Calculated properties

[r2SCAN+rVV10 with HSE06 band edges] I4/mmm TiGa3(001) on P63/mmc WS2(0001) (remark: this method failed a lab check: a barrier's change between two metals on one substrate): φBn = 0.568 eV, φBp = 0.936 eV
[r2SCANh] zirconium silicon sulfide (space group P4/nmm, No. 129): enthalpy of formation = -1.39 eV per atom
[r2SCAN+U] DyCu(TeO3)2Cl (space group P21/c, No. 14): Néel temperature excluding 4f moments = 2.6 K, mean-field ordering temperature excluding 4f moments = 13 K, paramagnetic Curie temperature θp with 4f moments omitted = -13 K
[r²SCAN] Rh9Ir2Cu (space group P4/mmm, No. 123): modulus of rigidity = 151 GPa, Young modulus = 385 GPa, Poisson ratio = 0.27, ρ = 13.9 g cm⁻³, bulk modulus of elasticity = 283 GPa, universal anisotropy index (5G_V/GR + KV/KR − 6) = 0.25
[r²SCAN] Pd4Cu7Au (space group P-3m1, No. 164): distance between nearest copper atoms = 2.45 angstrom, dNN(Pd–Cu) = 2.55 angstrom, dNN(Cu–Au) = 2.59 angstrom
[r²SCAN] Ti12Co14Al33 (space group P4/mmm, No. 123): enthalpy of formation = -0.51 eV per atom
[r²SCAN] beryllium tetraboride (space group Pnma, No. 62): enthalpy of formation = 0.09 eV per atom [measured: BeB4 (phase not stated): formation enthalpy = -20.8 kcal/mol (298 K)]
[r2SCAN+rVV10] CH5N7O3 (space group C2/c, No. 15): hole effective mass mh* at 14° to the [10−1] axis = 5.1 mₑ, mh* along [101] = 12 mₑ, b-axis hole effective mass = 14 mₑ
[r²SCAN] spinel ZnSc2S4: ω_max = 404 1/cm, highest longitudinal-optic mode frequency at the Brillouin zone centre = 400 1/cm, phonon band center = 222 1/cm, Debye temperature from the mean lattice vibrational frequency = 426 K, largest phonon band gap = 0 1/cm, zero-point energy = 41.3 meV/atom
[r²SCAN] TaNbPtAu (space group P4mm, No. 99): magnitude of CQ(Nb) = 5.95 MHz, highest Nb NQR frequency = 0.991 MHz
[r2SCAN+U+rVV10] MnPdO4 (space group C2/m), at 600 K: median speed of the phonons responsible for heat conduction along the easiest heat-flow direction = 3.8 km s⁻¹, median lifetime of heat-carrying phonons along the direction of highest thermal conductivity = 8.6 ps
[r²SCAN] Cr3MnAl2 (space group P4mm, No. 99): ρ = 5.37 g cm⁻³
[r²SCAN] Ni2H (space group Pnnm): mean imaginary relative permittivity ε″ due to interband transitions in the 800–2500 nm range = 35.5, spectrally averaged (700–1350 nm) volume-normalised absorption of a small nanosphere in water = 4.7 μm² per μm³, spectrally averaged (400–700 nm) volume-normalised absorption of a small nanosphere in water = 21.2 μm² per μm³
[r2SCAN+rVV10] La6As3P2O (space group C2/m, No. 12): width of the hyperbolic region = 0.00 eV, interband ε2 averaged over 800–2500 nm = 1.7
[r²SCAN] Ti3MoC4 (space group R-3m, No. 166): ρ = 5.88 g cm⁻³, E_compound − E_competing phases = 62 meV/atom, E_coh per atom = 7.02 eV per atom, density of states at the Fermi level = 0.24 per eV per atom
[r²SCAN] Ca2LaZn2 (space group Cmcm, No. 63): bulk modulus = 31 GPa
[r²SCAN] Sc8C3O (space group R-3m, No. 166): volume per atom = 17.0 Å³ per atom
[r2SCAN+U shifted to the HSE06 gap] FeF2 (space group Pbcn): refractive index n (λ → ∞) = 1.54, optical permittivity ε_opt = 2.38, n(589 nm) = 1.56, Δn(λ → ∞) = 0.019, optical anisotropy Δn (589 nm) = 0.020, constringence = 58 [measured: FeF2 (P42/mnm): refractive index = 1.524 (at 589 nm, greatest principal value)]
[r²SCAN] AgNb2O6 (space group P21/c, No. 14): energy above the convex hull = 53 meV/atom, E_coh per atom = 5.88 eV per atom, ρ = 5.79 g cm⁻³
[r2SCAN+rVV10] C14H32Gd2O28 (space group P-1, No. 2): me*[100] = 35 mₑ
[r²SCAN] ZrMoN (space group P4/nmm, No. 129): plasma frequency = 5.0 eV, root-mean-square Fermi velocity = 0.55 ×10⁶ m/s, N_↑(EF) + N_↓(EF) = 0.42 per eV per atom, EPC constant λ = 0.47, electron–phonon transport coupling constant λtr = 0.49, phonon energy at which the cumulative transport electron-phonon coupling reaches half its total = 27 meV
[r2SCAN+rVV10] monoclinic Pb2O3 (100)/tetragonal SnO2 (100): ideal work of separation = 0.978 J/m², smallest cross-interface atomic separation = 2.07 angstrom, interfacial dipole energy = -1.87 eV
[WC] TiVCrN3 (space group P3m1): density of states N(E) averaged over approximately EF ± 0.2 eV = 0.545 states/eV per atom, spin polarisation near the Fermi level = 4.46 %, largest local magnetic moment (spin contribution) = 2.094 Bohr magnetons
[r2SCAN shifted to the HSE06 gap] Bi2ZnPdO6 (space group R3): ordinary refractive index at 589 nm = 3.22, nc(589 nm) = 3.01